DFT results

HfZrSnO6 (P3m1) by MACE-MPA-0 (machine-learned potential) -> conventional cell volume 100.4 Å³, number of atoms in the cell 9, volume per atom 11.16 Å³
L12 Rh3Ta (Pm-3m, cubic) by PBEsol -> conventional cell volume 57.32 Å³, number of atoms in the cell 4, volume per atom 14.33 Å³
orthorhombic TiHfSr2O6 (Amm2, orthorhombic) by SevenNet-0 (machine-learned potential) -> conventional cell volume (20 atoms) 269.1 Å³, volume per atom 13.45 Å³
tetragonal MnPb2O4 (P42/mbc, tetragonal) by r²SCAN+U -> conventional cell volume (28 atoms) 433.7 Å³
B2 AlNi by PBE -> conventional cell volume (Z = 1) 24.22 Å³
Al2TiO5 (Cm) by r2SCAN -> conventional cell volume 157.0 Å³, number of atoms in the cell 16, volume per atom 9.810 Å³
rhombohedral LiF2H (R-3m, rhombohedral) by PET-OMAD-S (machine-learned potential) -> conventional cell volume (hexagonal axes, Z = 3) 101.7 Å³
monoclinic Ca4As7P (Cm, monoclinic) by PBEsol -> conventional cell volume 519.6 Å³, number of formula units Z 2, volume per atom 21.65 Å³
rhombohedral LiSbF6 (R-3, rhombohedral) by r2SCAN -> conventional cell volume (hexagonal axes) 305.3 Å³, number of atoms in the cell 24
trigonal Mn2EuAs2 (P-3m1, trigonal) by r2SCAN -> conventional cell volume (Z = 1) 111.1 Å³
trigonal HfRb2F6 (P-3m1, trigonal) by r2SCAN -> conventional cell volume 154.2 Å³, number of formula units Z 1
VO2(R) by r²SCAN+D3(BJ)-ATM -> conventional cell volume 58.03 Å³, number of atoms in the cell 6
monoclinic Al3Ga2P5 (C2, monoclinic) by GFN1-xTB (tight binding) -> conventional cell volume (20 atoms) 436.4 Å³
orthorhombic InLiFr2Sb2 (Ibam, orthorhombic) by r²SCAN+rVV10 -> conventional cell volume (24 atoms) 894.7 Å³, volume per atom 37.28 Å³
α-quartz GeO2 (P3121) by PBE -> conventional cell volume 129.4 Å³, number of formula units Z 3
ZnIn2GeN4 (Pm) by LDA -> conventional cell volume (Z = 1) 105.5 Å³